Crystal & Space group & Method & Remark & Magnetic moment [μB/formula unit] \\
\hline
Au4P2S6 & P-1, #2 & rev-vdW-DF2 & - & 0.00 \\
Ac3Fe4LaO12 & C2/m, #12 & r2SCAN+U & - & 0.00 \\
C2Fe3 & Cmcm, #63 & DFT (r2SCAN) & another spin order may be lower & 4.06 \\
gallium antimonate & P-42_1m, #113 & r2SCAN+rVV10 & - & 0.00 \\
KTbTe4 & P4/nbm, #125 & hybrid DFT (HSE06) & 4f moments left out & 0.00 \\
OsSi2Ta3Zr3 & P-62m, #189 & DFT (r2SCAN) & - & 0.00 \\
BrCu3F4 & C2/c, #15 & DFT (r2SCAN) & - & 2.0 \\
CrCsP2Se7 & C2, #5 & DFT (r2SCAN) & other calculations of this phase find no net moment & 3.00 \\
Li6Pd12U & R-3, #148 & DFT (r2SCAN) & the magnetic order is undecided & 0.00 \\
MnORuZr4 & F-43m, #216 & DFT (r2SCAN) & - & 0.00 \\
InCr3Te3 & P63/m & DFT (r2SCAN) & - & 0.00 \\
B2 MnZn & Pm-3m & AM05 & - & 0.00 \\
VNbS4 & P-6m2 & vdW-DF-cx & doubtful; another spin order may be lower & 0.92 \\
La2O3Te & Immm, #71 & r2SCAN+rVV10 & - & 0.00 \\
Sr3MnSnO7 & I4mm & hybrid DFT (HSE06) & not the ground state & 3.0 \\
Ti4FeAl2O & P-3m1 & DFT (PBEsol) & - & 0.10 \\
Mg3MoN2O2 & P6_3/mmc, #194 & DFT (r2SCAN) & - & 0.00 \\
BiW2S4Cl2F & P1 & DFT (r2SCAN) & - & 0.00 \\
full-Heusler Co2FeIn & - & DFT (r2SCAN) & - & 5.51 \\
Ba7Cu24O32Sc & Cm, #8 & r2SCAN+U & the magnetic order is undecided & 8.59 \\
MgPbRh2 & Pmma, #51 & DFT (r2SCAN) & - & 0.00 \\
Ba6Cl2EuF12 & P-6, #174 & PBE+U & - & 6.99 \\
Br2Cd3Se2 & P-4m2, #115 & r2SCAN+rVV10 & - & 0.00 \\
Cl5Cs2Pd & P4/mmm, #123 & DFT (r2SCAN) & - & 0.00 \\
MoVP2I2 & P-6m2 & LAK & another spin order may be lower & 3.0 \\
alpha-GeTe & R3m & r2SCAN+rVV10 & - & 0.00 \\
CoFe & Fd-3m & DFT (r2SCAN) & doubtful & 4.38 \\
lanthanum gadolinium oxide & P2/c, #13 & hybrid DFT (HSE06) & another spin order may be lower & 7.0 \\
Fe15P64V & C2, #5 & DFT (r2SCAN) & the magnetic order is undecided & 3.00 \\
Ag2CdSiTe4 & I-42m, #121 & DFT (r2SCAN) & - & 0.00 \\
BiAuS2 & P3m1 & rev-vdW-DF2 & - & 0.00 \\
CuO8P2Sr2 & C2/m, #12 & DFT (PBEsol) & not the ground state & 1.00 \\